Calculated properties

| Crystal | Space group | Method | Remark | Magnetic moment [μB/formula unit] |
|---|---|---|---|---|
| GdBiFe2O6 | Pm | DFT (r2SCAN) | - | 0.00 |
| alabandite (MnS) | - | DFT (PBEsol) | in its own antiferromagnetic order | 0.00 |